formula, symmetry, case, theory, remark, formation energy with the Fermi level at midgap [eV]
P4 Sr3, "Fdd2, no. 43", "H interstitial defect (Hᵢ), in the growth that favours it most", r2SCAN+rVV10 with HSE06 band edges, further charges may be stable, 1.12
CaF2, Fm-3m, "Na on Ca's site, in the growth that favours it most", r2SCAN with HSE06 band edges, further charges may be stable, -1.53
BaAl2O(BO3)2, R32, "Si on B's site, in the growth that favours it most", r2SCAN with HSE06 band edges, -, 2.07
cesium silver hafnium telluride (CsAgHfTe₃), P2₁/m, "Tb substituting for Ag, in the growth that favours it most", r2SCAN+rVV10 with HSE06 band edges, further charges may be stable, 1.93
Sr5Ti2N6, C2/c, "N vacancy, site 8f at 0.06 0.48 0.38, in the growth that favours it most", r2SCAN with HSE06 band edges, -, 1.04
ferroelectric LiNbO₃, "R3c, no. 161", "In substitutional on Li (In(Li)), in the growth that favours it most", r2SCAN with HSE06 band edges, further charges may be stable, -1.65
Ge2SiAs3, C2/m, "N on As's site, site 4i at 0.34 0 0.33, in the growth that favours it most", r2SCAN+rVV10 with HSE06 band edges, -, 2.42
Cs2 Te3, "Cmc2₁, no. 36", "As substitutional on Te (As(Te)), site 4a at 0 0.28 0.65, in the growth that favours it most", r2SCAN+rVV10 with HSE06 band edges, -, 0.49
hexagonal La₂O₃, -, "F substitutional on O (F(O)), site 1a at 0 0 0, in the growth that favours it most", r2SCAN with HSE06 band edges, further charges may be stable, -1.39
Ag3SbSe2S2, C2, "W on Sb's site, in the growth that favours it most", r2SCAN+rVV10 with HSE06 band edges, further charges may be stable, 1.11
BaGa(BO3)F2, P63/m, "interstitial H, in the growth that favours it most", r2SCAN with HSE06 band edges, -, 1.37
CuSi2P3, Cc, "interstitial Si, in the growth that favours it most", r2SCAN with HSE06 band edges, further charges may be stable, 3.61